Calculated properties

Q: What does r2SCAN, quasi-harmonic to first order give for Ti2BC [P-3m1, no. 164]?
A: The mean linear thermal expansion at 300 K by r2SCAN is 4.9 10⁻⁶/K, the mean linear thermal expansion from 300 to 1000 K by r2SCAN is 6.5 10⁻⁶/K and the mean Grüneisen parameter at 300 K by r2SCAN is 1.00.

Q: What does r2SCAN+rVV10, quasi-harmonic to first order give for rock-salt NbC?
A: The mean linear thermal expansion at 300 K by r2SCAN is 6.1 10⁻⁶/K, the mean linear thermal expansion from 300 to 1000 K by r2SCAN is 7.3 10⁻⁶/K, the mean Grüneisen parameter at 300 K by r2SCAN is 2.05 and the thermal pressure coefficient at 300 K by r2SCAN is 5.70 MPa/K.
In the lab, NbC (Fm-3m) shows a linear thermal expansion coefficient of 6.7 10⁻⁶/K (fcc).

Task: estimate the r2SCAN, quasi-harmonic to first order result for scandium hafnium aluminum carbide (ScHfAl3C4) [P63mc, no. 186].
Answer: mean linear thermal expansion at 300 K by r2SCAN 6.9 10⁻⁶/K, mean linear thermal expansion from 300 to 1000 K by r2SCAN 8.4 10⁻⁶/K, mean Grüneisen parameter at 300 K by r2SCAN 1.52 and thermal pressure coefficient at 300 K by r2SCAN 3.77 MPa/K

Q: What does r2SCAN, quasi-harmonic to first order give for Al4Si7P5 [P-4m2]?
A: The mean linear thermal expansion at 300 K by r2SCAN is 3.5 10⁻⁶/K, the mean linear thermal expansion from 300 to 1000 K by r2SCAN is 4.6 10⁻⁶/K, the mean Grüneisen parameter at 300 K by r2SCAN is 0.57 and the thermal pressure coefficient at 300 K by r2SCAN is 0.95 MPa/K.

Q: What does r2SCAN, quasi-harmonic to first order give for magnesium ruthenium boride (MgRuB) [Fddd, no. 70]?
A: The mean linear thermal expansion at 300 K by r2SCAN is 6.8 10⁻⁶/K, the mean linear thermal expansion from 300 to 1000 K by r2SCAN is 8.1 10⁻⁶/K, the mean Grüneisen parameter at 300 K by r2SCAN is 1.30 and the thermal pressure coefficient at 300 K by r2SCAN is 3.35 MPa/K.